We ran MS-PBEl on V2NSb [P63/mmc] and found that its volume of the conventional unit cell is 107.8 Å³ and its number of formula units Z is 2.
We ran DFT-r2SCAN on BaPdH4 [Cmcm] and found that its unit cell volume (Z = 4) is 295.9 Å³.
When FePtNi14 [Amm2] is calculated with PET-OMat-S (machine-learned potential), the cell volume V is 357.8 Å³, the number of atoms in the cell is 32 and the volume per atom is 11.18 Å³.
We ran DFT-HSE06 on trilithium tantalate [Pmn21] and found that its conventional cell volume is 180.6 Å³ and its number of atoms in the cell is 16.
When InBN2 [P3m1] is calculated with DFT-PBEsol, the unit cell volume is 41.54 Å³ and the number of atoms in the cell is 4.
When Mg8FeGa8Al7O32 [C2] is calculated with DFT-r2SCAN, the unit-cell volume is 1089 Å³ and the number of formula units Z is 2.
We ran SevenNet-0 (machine-learned potential) on SrRhAs [P213] and found that its volume of the conventional unit cell (Z = 4) is 283.1 Å³ and its volume per atom is 23.59 Å³.
When Ni3Ir [R-3m] is calculated with DFT-r2SCAN, the volume of the unit cell (hexagonal axes, 12 atoms) is 142.2 Å³.
When TeOSe [P21/m] is calculated with rev-vdW-DF2 (remark: doubtful: it relaxed to a cell whose proportions differ from the given one's by over 8%), the unit-cell volume (Z = 2) is 120.0 Å³.
When RbRa4F10 [I4/mmm] is calculated with DFT-r2SCAN, the volume of the conventional unit cell is 657.6 Å³ and the number of formula units Z is 2.
When MgCdS2 [P3m1] is calculated with DFT-PBEsol, the unit cell volume is 94.53 Å³ and the number of formula units Z is 1.
We ran DFT-r2SCAN on Zn2TiO4 [Imma] and found that its unit cell volume is 301.8 Å³, its number of atoms in the cell is 28 and its volume per atom is 10.78 Å³.
We ran PET-OMat-S (machine-learned potential) on CoNi3Ge2Si2 [Pm] and found that its unit cell volume is 102.2 Å³, its number of atoms in the cell is 8 and its volume per atom is 12.78 Å³.
When NaCr2Pd3 [Imma] is calculated with DFT-PBE, the unit cell volume is 436.6 Å³, the number of formula units Z is 4 and the volume per atom is 18.19 Å³.
When RbBaF3 [R-3] is calculated with DFT-r2SCAN, the unit-cell volume (hexagonal axes, 30 atoms) is 715.8 Å³ and the volume per atom is 23.86 Å³.
When SnGeSi2O8 [Cmmm] is calculated with DFT-r2SCAN, the volume of the unit cell is 220.4 Å³ and the number of formula units Z is 2.
When Sc3P [Pnma] is calculated with r2SCAN+rVV10, the unit cell volume (Z = 4) is 327.4 Å³.
When BaPdGe2 [Pmmn] is calculated with DFT-r2SCAN, the cell volume (Z = 2) is 193.9 Å³.
We ran DFT (LDA) on simple cubic elemental antimony and found that its cell volume is 28.41 Å³ and its number of atoms in the cell is 1.
We ran r2SCAN+rVV10 on Ag2SiSe3 [Cc] and found that its unit cell volume (Z = 4) is 553.0 Å³.
We ran DFT-r2SCAN on La4RhSn8 [Pmm2] and found that its conventional cell volume (13 atoms) is 370.9 Å³.
When Nb2Mn3Fe [P63/mmc] is calculated with DFT-r2SCAN, the unit-cell volume is 166.3 Å³ and the number of atoms in the cell is 12.
When FeAu [P4/nmm] is calculated with DFT-HSE06, the unit cell volume is 61.27 Å³, the number of formula units Z is 2 and the volume per atom is 15.32 Å³.
When Ba2Rh3Pt [R-3m] is calculated with DFT-r2SCAN, the unit cell volume (hexagonal axes, 18 atoms) is 368.1 Å³.